Calculated properties

Al$_4$RuY (space group Pmma); r²SCAN; real dielectric function ε$_1$(633 nm) 1.6; dielectric loss factor ε″ at 633 nm wavelength 25
Cs$_2$GdLaS$_4$ (space group P$\bar{3}$m1); r2SCAN+rVV10; valence-band separation E$_{v1}$ − E$_{v2}$ within the VBM spin channel 0.00 eV
MnRu$_4$V$_3$ (space group Pmmm); r²SCAN; density of electronic states at ε$_F$ 0.68 per eV per atom
LaNiPRhSn (space group P4/nmm); r²SCAN; ⟨ε$_2$^inter⟩ (800–2500 nm) 23
glassy Te$_{35}$Sb$_{34}$Ge$_{31}$; r2SCAN+rVV10 (remark: a learned potential made the glass); material density 5.766 g cm⁻³; Young's modulus of elasticity 32.059 GPa; average atomic coordination 3.043; average bond distance 2.740 Å; energy of formation 0.083 eV atom⁻¹
C$_{13}$H$_{13}$N$_3$O$_6$ (space group P$\bar{1}$); HSE06; calculated minimum vertical gap between the valence and conduction bands 3.95 eV; bandgap calculated with spin–orbit coupling (SOC) 3.88 eV
AuBPdPt (space group R3m); r²SCAN; magnitude of the B quadrupole coupling constant 0.759 MHz; highest ν$_{NQR}$(B) 0.379 MHz
C20H23N3O6S2 (space group P1); r2SCAN+rVV10; average volume per atom 9.5 A^3/atom
Ce$_3$InPdPt$_2$Sn$_2$ (space group Amm2); r²SCAN; heat of formation -1.06 eV atom⁻¹
IO$_6$Se$_{17}$Te$_6$ (space group P1); PBEsol+D3(BJ) (remark: doubtful: the moment doesn't fit the electron count, so bands are partly filled on this k-mesh); largest single-site spin moment (m$_{max}$) 0.114 μ_B
F$_2$Mg$_5$O$_8$Si$_2$ (space group P2$_1$/c); r²SCAN; c$_v$ at 298 K 0.855 J g⁻¹ K⁻¹
Ge$_4$Mg$_7$Sr$_3$ (space group C2/m); r²SCAN; second-order elastic constant C$_{44}$ 42.0 GPa; second-order elastic constant C$_{55}$ 30.1 GPa; second-order elastic constant C$_{66}$ 40.1 GPa; second-order elastic constant C$_{15}$ -1.4 GPa; second-order elastic constant C$_{25}$ -0.8 GPa; second-order elastic constant C$_{35}$ 2.3 GPa
AsHoPt (space group P6$_3$/mmc); HSE06 (remark: 4f levels left out); calculated electronic band gap 0.00 eV
Au$_4$Si$_2$Sr (space group Cmmm); r²SCAN; incompressibility 96 GPa
Ag$_2$Si (space group R$\bar{3}$m); PBEsol; heat of formation 0.15 eV atom⁻¹
Al$_2$In$_2$N$_3$P (space group Cm), ε_[001] = +1%, uniaxial; r²SCAN; E$_{strained}$ − E$_{unstrained}$ 0.805 meV atom⁻¹; σ$_{uniaxial}$ (tensile > 0) 1.667 GPa